{"formula": "AlPd2LiO6", "sg": "C2/m", "xc": "r2SCAN+rVV10", "magnetic moment per formula unit [μB]": 0.00}
{"formula": "W2Mn3Si", "sg": "P63/mmc", "xc": "AM05", "remark": "other calculations of this phase find no net moment", "magnetic moment [μB per formula unit]": 3.75}
{"formula": "SnMnTl2Se4", "sg": "I-42m", "xc": "HSE06 hybrid DFT", "magnetic moment [μB per formula unit]": 0.00}
{"formula": "TaSrN2", "sg": "P4/nmm", "xc": "r2SCAN meta-GGA", "magnetic moment [μB/formula unit]": 0.00}
{"formula": "Ba2RhGe", "sg": "R3m", "xc": "r2SCAN+rVV10", "magnetic moment [μB/formula unit]": 0.00}
{"formula": "Ir3LaB2", "sg": "P6/mmm", "xc": "r2SCAN meta-GGA", "total magnetic moment [μB per formula unit]": 0.00}
{"formula": "Ga4MnNi3La2", "sg": "P-4m2", "xc": "DFT-LDA", "remark": "another spin order may be lower", "magnetic moment per formula unit [μB]": 2.37}
{"formula": "TaVMoFe", "sg": "F-43m", "xc": "r2SCAN meta-GGA", "net magnetisation [μB per formula unit]": 0.70}
{"formula": "perovskite KNiF3", "sg": "Pm-3m", "xc": "r2SCAN+U", "net moment [μB/formula unit]": 0.00}
{"formula": "VSbO4", "sg": "I41md", "xc": "r2SCAN meta-GGA", "magnetic moment per formula unit [μB]": 2.00}
{"formula": "ScCsO2", "sg": "Cmce", "xc": "r2SCAN+rVV10", "total spin moment per formula unit [μB]": 0.00}
{"formula": "Cr5C2", "sg": "C2/c", "xc": "r2SCAN meta-GGA", "net magnetic moment per f.u. [μB]": 0.52}
{"formula": "IrCoAl2", "sg": "P4/mmm", "xc": "r2SCAN meta-GGA", "remark": "doubtful", "total magnetic moment [μB per formula unit]": 0.23}
{"formula": "CuIrSrO5", "sg": "C2/c", "xc": "DFT (PBEsol)", "net magnetic moment [μB per formula unit]": 0.28}
{"formula": "AlCo2Ta", "sg": "Fm-3m", "xc": "OFR2", "magnetic moment [μB/formula unit]": 2.0}
{"formula": "Cu3KF9", "sg": "Amm2", "xc": "r2SCAN meta-GGA", "magnetic moment [μB per formula unit]": 0.00}
{"formula": "Ca3Mn4N7", "sg": "P1", "xc": "r2SCAN meta-GGA", "total spin moment [μB/formula unit]": 13.00}
{"formula": "CsCl-type AgGd", "sg": "Pm-3m", "xc": "PW91", "remark": "other calculations of this phase find no net moment", "net magnetic moment per f.u. [μB]": 7.15}
{"formula": "Fe6BSi2", "sg": "P-62m", "xc": "HSE06 hybrid DFT", "magnetic moment [μB/formula unit]": 14.07}
{"formula": "HgCsCl3", "sg": "Pmm2", "xc": "r2SCAN+rVV10", "net magnetisation [μB per formula unit]": 0.00}
{"formula": "K2P2S6", "sg": "Immm", "xc": "r2SCAN+rVV10", "total spin moment per formula unit [μB]": 0.00}
{"formula": "CrMn3AgSe5", "sg": "R3m", "xc": "r2SCAN meta-GGA", "net moment per formula unit [μB]": 0.00}
{"formula": "calcite-type VBO3", "sg": "R-3c", "xc": "DFT (PBEsol)", "total magnetic moment [μB per formula unit]": 2.0}
{"formula": "VPd", "sg": "Pm-3m", "xc": "HSE06 hybrid DFT", "remark": "another spin order may be lower", "total magnetic moment [μB per formula unit]": 2.97}